First-principles data

Formula & Symmetry & Method & Highest phonon frequency [cm-1] & Highest longitudinal phonon frequency at gamma [cm-1] & Mean phonon frequency [cm-1] & Debye temperature of the mean phonon frequency [K] & Widest phonon gap [cm-1] & Zero point energy [meV/atom] \\
\hline
MnNa$_{5}$O$_{4}$ & Pmn2$_{1}$ & r2SCAN+U & 612 & 611 & 273 & 524 & 33 & 50.8 \\